Simulation summary

Calculations on Rh7Sn3B2 (space group Cmmm, no. 65) with DFT-r2SCAN yield a Fermi-level DOS projected onto Rh 4d orbitals (per eV per Rh atom) of 0.49, a Fermi-level DOS projected onto Sn 5s orbitals (per eV per Sn atom) of 0.025, a Fermi-level DOS projected onto Sn 5p orbitals (per eV per Sn atom) of 0.12 and a Fermi-level DOS projected onto B 2p orbitals (per eV per B atom) of 0.021.
Calculations on LaFeSn (space group P4/nmm, no. 129) with DFT-r2SCAN yield a Fermi-level DOS projected onto La 5d orbitals (per eV per La atom) of 0.76, a Fermi-level DOS projected onto La 4f orbitals (per eV per La atom) of 0.062, a Fermi-level DOS projected onto Fe 3d orbitals (per eV per Fe atom) of 0.42, a Fermi-level DOS projected onto Sn 5s orbitals (per eV per Sn atom) of 0.006 and a Fermi-level DOS projected onto Sn 5p orbitals (per eV per Sn atom) of 0.19.
Calculations on Sc6SnAs3P2 (space group C2/m, no. 12) with DFT-r2SCAN yield a Fermi-level DOS projected onto Sc 3d orbitals (per eV per Sc atom) of 0.24, a Fermi-level DOS projected onto Sn 5s orbitals (per eV per Sn atom) of 0.005, a Fermi-level DOS projected onto Sn 5p orbitals (per eV per Sn atom) of 0.62, a Fermi-level DOS projected onto As 4s orbitals (per eV per As atom) of 0.003, a Fermi-level DOS projected onto As 4p orbitals (per eV per As atom) of 0.12 and a Fermi-level DOS projected onto P 3p orbitals (per eV per P atom) of 0.070.
With DFT-r2SCAN, we obtain for TaNbC2 (space group R3m, no. 160) a Fermi-level DOS projected onto Ta 5d orbitals (per eV per Ta atom) of 0.095, a Fermi-level DOS projected onto Nb 4d orbitals (per eV per Nb atom) of 0.12 and a Fermi-level DOS projected onto C 2p orbitals (per eV per C atom) of 0.021.
With DFT-r2SCAN, we obtain for La4Ge2Sb (space group I-42d) a Fermi-level DOS projected onto La 5d orbitals (per eV per La atom) of 1.22, a Fermi-level DOS projected onto La 4f orbitals (per eV per La atom) of 0.094, a Fermi-level DOS projected onto Ge 4s orbitals (per eV per Ge atom) of 0.009, a Fermi-level DOS projected onto Ge 4p orbitals (per eV per Ge atom) of 0.14, a Fermi-level DOS projected onto Sb 5s orbitals (per eV per Sb atom) of 0.009 and a Fermi-level DOS projected onto Sb 5p orbitals (per eV per Sb atom) of 0.091.
Calculations on Sr2Pd6InSi (space group C2/m, no. 12) with DFT-r2SCAN yield a Fermi-level DOS projected onto Sr 4d orbitals (per eV per Sr atom) of 0.18, a Fermi-level DOS projected onto Pd 4d orbitals (per eV per Pd atom) of 0.16, a Fermi-level DOS projected onto In 5s orbitals (per eV per In atom) of 0.038, a Fermi-level DOS projected onto In 5p orbitals (per eV per In atom) of 0.44 and a Fermi-level DOS projected onto Si 3p orbitals (per eV per Si atom) of 0.46.
Calculations on La3Ni2Sn7 (space group Cmmm, no. 65) with DFT-r2SCAN yield a Fermi-level DOS projected onto La 5d orbitals (per eV per La atom) of 0.36, a Fermi-level DOS projected onto La 4f orbitals (per eV per La atom) of 0.091, a Fermi-level DOS projected onto Ni 3d orbitals (per eV per Ni atom) of 0.32, a Fermi-level DOS projected onto Sn 5s orbitals (per eV per Sn atom) of 0.049 and a Fermi-level DOS projected onto Sn 5p orbitals (per eV per Sn atom) of 0.23.
With DFT-r2SCAN, we obtain for NiPt6Ga2 (space group C2/m, no. 12) a Fermi-level DOS projected onto Ni 3d orbitals (per eV per Ni atom) of 0.83, a Fermi-level DOS projected onto Pt 5d orbitals (per eV per Pt atom) of 0.58, a Fermi-level DOS projected onto Ga 4s orbitals (per eV per Ga atom) of 0.047 and a Fermi-level DOS projected onto Ga 4p orbitals (per eV per Ga atom) of 0.21.
With DFT-r2SCAN, we obtain for Sc2NbCu (space group P4/mmm, no. 123) a Fermi-level DOS projected onto Sc 3d orbitals (per eV per Sc atom) of 0.71, a Fermi-level DOS projected onto Nb 4d orbitals (per eV per Nb atom) of 0.94 and a Fermi-level DOS projected onto Cu 3d orbitals (per eV per Cu atom) of 0.076.
Calculations on Ti4IrZn (space group P4/mmm, no. 123) with DFT-r2SCAN yield a Fermi-level DOS projected onto Ti 3d orbitals (per eV per Ti atom) of 0.64, a Fermi-level DOS projected onto Ir 5d orbitals (per eV per Ir atom) of 0.21 and a Fermi-level DOS projected onto Zn 3d orbitals (per eV per Zn atom) of 0.015.
With DFT-r2SCAN, we obtain for PdPtCuZn (space group F-43m, no. 216) a Fermi-level DOS projected onto Pd 4d orbitals (per eV per Pd atom) of 0.096, a Fermi-level DOS projected onto Pt 5d orbitals (per eV per Pt atom) of 0.11, a Fermi-level DOS projected onto Cu 3d orbitals (per eV per Cu atom) of 0.11 and a Fermi-level DOS projected onto Zn 3d orbitals (per eV per Zn atom) of 0.007.
With DFT-r2SCAN, we obtain for Pd5Ga6 (space group Immm, no. 71) a Fermi-level DOS projected onto Pd 4d orbitals (per eV per Pd atom) of 0.25, a Fermi-level DOS projected onto Ga 4s orbitals (per eV per Ga atom) of 0.11 and a Fermi-level DOS projected onto Ga 4p orbitals (per eV per Ga atom) of 0.28.